DFT results

InAgSiS4 [I-4] was studied in DFT (r2SCAN), where its Kurtz–Perry effective second-harmonic generation coefficient dKP equals 24.0 pm/V, its maximum second-order NLO coefficient d for co-polarized fundamental and SH waves equals 32.8 pm/V and its Miller's delta equals 0.279 pm/V.